Simulation summary

Crystal, Space group, Case, Functional, Remark, Result
V₂O₃, "Pbcn, No. 60", -, "r2SCAN+U fit to orders, Monte Carlo", -, Curie temperature by the fit to orders 120 K
Zr₃₃.₃₃O₆₆.₆₇ glass (at.%), -, "Rh_Zr center, site-averaged", HSE06, this method failed its lab check; a learned potential made the glass, effective correlation energy U (charge 0) 0.78 eV; effective correlation energy U (charge -1) 1.46 eV; effective correlation energy U (charge -2) 0.67 eV
Si₀.₅₉B₀.₄₁O₀.₆₈₄N₀.₇₄₁ glass, -, -, r2SCAN+rVV10, a learned potential made the glass; the cells have voids, harmonic heat capacity (100 K) 0.219 J/(g K); harmonic heat capacity (150 K) 0.376 J/(g K); harmonic heat capacity (200 K) 0.519 J/(g K); harmonic heat capacity (250 K) 0.647 J/(g K); harmonic heat capacity (300 K) 0.757 J/(g K); harmonic heat capacity (400 K) 0.932 J/(g K)
Zn₄Se₃S, "R3m, No. 160", -, HSE06, -, Young's modulus 78.9 GPa; shear modulus 30 GPa; bulk modulus 65 GPa
InRhLa₄Ge₄, "C2/m, No. 12", -, r2SCAN, -, mean Bader basin volume (La) 23.7 Å³; mean Bader basin volume (Rh) 21.7 Å³; mean Bader basin volume (In) 30.4 Å³; mean Bader basin volume (Ge) 25.4 Å³
YPdP, P-6m2, -, PET-OMat-S (machine-learned potential), -, volume 19.0 Å³ per atom
SrZn2InAl, I4mm, -, r2SCAN, -, reflectance (450 nm) 53 %; reflectance (550 nm) 58 %; reflectance (633 nm) 56 %; reflectance (650 nm) 54 %
FeLaSi₂, "Cmcm, No. 63", -, r2SCAN, "With all its spins parallel, the crystal lies 22 meV per spin above this order in r2SCAN, which is far less than in the model. So its spins don't follow the model, and none of these values can be relied on", Curie Weiss temperature -669 K
MgZn2S3, Cmc21, -, "r2SCAN's bands and phonons, by Fröhlich's formula", -, "Fröhlich coupling α of the more strongly coupled carrier, with r2SCAN's phonons 1.5"
V₃Sn₂Cr₃Li₄O₁₆, "P1, No. 1", -, r2SCAN+U shifted to the HSE06 gap, -, refractive index at long wavelengths 2.12; electronic permittivity 4.49; refractive index at 589 nm 2.32; birefringence at long wavelengths 0.182; birefringence at 589 nm 0.468; onset of direct absorption at 1 per μm 2.21 eV
K₃BAs₂, "C2/c, No. 15", Hᵢ center, r2SCAN+rVV10 with HSE06 band edges, -, emission width at 300 K (electron capture at charge 0) 0.42 eV
Tl2U3NpO12, R-3m, -, r2SCAN+U, -, energy above hull 65 meV/atom; density 7.12 g/cm³
NbMnS₄, "P2/m, No. 10", -, r2SCAN+rVV10, -, resistivity times mean free path along worst axis 114 ×10⁻¹⁶ Ω m²; spin polarisation of current 44 %
neltnerite (Mn₆CaSiO₁₂), -, -, HSE06, -, sizes of the largest moments within atomic spheres (Mn) 3.40 μB
C₆H₂₀Br₂N₂O₂, "P1̄, No. 2", -, r2SCAN+rVV10, -, mean Bader charge (C) 0.24 e; mean Bader charge (H) 0.24 e; mean Bader charge (O) -1.24 e; mean Bader charge (N) -1.11 e; mean Bader charge (Br) -0.74 e
W₂TaTi, "F4̄3m, No. 216", -, PET-OMAD-S (machine-learned potential), -, energy of formation -0.04 eV per atom
RuAg₂BaF₈, "P2/m, No. 10", -, r2SCAN and HSE06, -, strongest infrared line 571 cm-1; strongest infrared line's intensity 764 km/mol; total infrared intensity 2898 km/mol; highest polar longitudinal frequency 637 cm-1
Bi₂Ba₃Te₂S₄, "R3̄m, No. 166", -, r2SCAN+rVV10, -, electron density of states mass 0.38 m_e; effective density of conduction states at 300 K 5.9e+18 per cm³; distance to the next conduction band 0.22 eV; hole mass 1.2 m_e; hole density of states mass 1.2 m_e; effective density of valence states at 300 K 3.4e+19 per cm³
ZB InP, -, Sn_In-N_P pair, HSE06, shallow levels aren't counted, highest stable charge 1 e; lowest stable charge 0 e
InI₂, "Pnna, No. 52", "(001) slab, 5.5-Å-thick slab", AM05, doubtful: it includes the strain energy of another functional's geometry, surface energy 0.01 J/m²
BeZnSe₂, "Pmn2₁, No. 31", -, r2SCAN, -, volume 19.8 Å³ per atom
RhMo₂V₃, "P4/mmm, No. 123", "(101) slab, 5.7-Å-thick slab", HISS, -, calculated band gap 0.00 eV
TlLiO₂, "I4₁/amd, No. 141", -, r2SCAN, -, shear modulus 39.0 GPa; Young's modulus 102 GPa; Poisson ratio 0.30; density 8.46 g/cm³; hydrostatic bulk modulus 83.4 GPa; universal anisotropy index 1.2
NiNb₄, "Fmmm, No. 69", -, PBEsol, -, density of states within about 0.2 eV of the Fermi level 0.981 states/eV per atom
Sr₂Ge, "P6̄2m, No. 189", -, r2SCAN-L, -, density 4.09 g/cm³; states at Fermi level 0.02 per eV per atom
Cu₃Au₂Pt₂, "P1̄, No. 2", -, PBEsol, doubtful: it relaxed to a cell whose proportions differ from the given one's by over 8%; without LO-TO splitting, top optical phonon 222 cm⁻¹
SrBi2Se6, P-31m, -, r2SCAN, -, density 5.688 g/cm³; mean distance to the nearest neighbour 2.735 Å; lattice constant a 7.486 Å; lattice constant c 5.892 Å; mean distance from the Se site to its 2 nearest neighbours 2.767 Å
ferruccite (NaBF₄), -, -, r2SCAN, -, mean Bader charge (Na) 0.92 e; mean Bader charge (B) 2.52 e; mean Bader charge (F) -0.86 e
FeGa₂BiO₆, "R3, No. 146", -, PBEsol, not the ground state, lowest optical phonon at the zone centre (negative if imaginary) 117.7 cm⁻¹
In₈Ba₈O₁₉, "Cm, No. 8", holes, r2SCAN + spin-orbit coupling, "The holes are so heavy that they may hop rather than move in bands, which the calculation assumes", Seebeck coefficient at 600 K (doping 1e+18 per cm³) 756 μV/K; Seebeck coefficient at 600 K (doping 1e+19 per cm³) 558 μV/K; Seebeck coefficient at 600 K (doping 1e+20 per cm³) 360 μV/K; Seebeck coefficient at 600 K (doping 1e+21 per cm³) 170 μV/K
InAsSe3, C2/m, "N on Se's site, site 4i at 0.43 0 0.81", r2SCAN+rVV10 with HSE06 band edges, further charges may be stable, zero phonon line (electron capture at charge 0) 0.56 eV; relaxation energy (electron capture at charge 0) 0.29 eV; mean phonon energy (electron capture at charge 0) 37 meV; lower bound on the Huang Rhys factor (electron capture at charge 0) 7.8; classical barrier to nonradiative capture (electron capture at charge 0) 0.07 eV
AgVSb, "P4/nmm, No. 129", -, r2SCAN, -, wavelength (dip in reflectance) 600 nm; reflectance (dip in reflectance) 46 %